Compound  Space group  Theory  Result
K2Ca2I5Br  Amm2  PET-OMat-S+D3(BJ) (machine-learned potential)  unit cell volume 754.7 Å³; number of atoms in the cell 20; volume per atom 37.74 Å³
InGaSeTe  P3m1  SevenNet-0+D3(BJ) (machine-learned potential)  cell volume 237.0 Å³; number of atoms in the cell 8
Mg2Cd3S5  I-4m2  mBEEF  cell volume 488.6 Å³; number of formula units Z 2
CaHfZn2  P4/mmm, No. 123  r2SCAN  unit cell volume (Z = 1) 81.64 Å³; volume per atom 20.41 Å³
CoNi4  I4/mmm, No. 139  r2SCAN+rVV10  cell volume 104.4 Å³; number of atoms in the cell 10
ZrRh5  Cmmm, No. 65  MACE-MPA-0 (machine-learned potential)  unit-cell volume (12 atoms) 181.3 Å³
Mo3PtB4  Pmmm, No. 47  r2SCAN  unit-cell volume (Z = 1) 83.34 Å³; volume per atom 10.42 Å³
Na3ScBr6  P21/c, No. 14  PBE  unit cell volume (20 atoms) 585.2 Å³
MgHg2Zn2Te5  Imm2, No. 44  AM05  volume of the unit cell 650.5 Å³; number of formula units Z 2
Ga3InP3Sb  Pmm2, No. 25  LDA  volume of the unit cell 181.3 Å³; number of formula units Z 1
HgZn3Te4  P3m1, No. 156  Stillinger-Weber (force field)  unit cell volume 237.0 Å³; number of atoms in the cell 8
PoSe  P4/mmm, No. 123  PBEsol  volume of the conventional unit cell (2 atoms) 58.50 Å³; volume per atom 29.25 Å³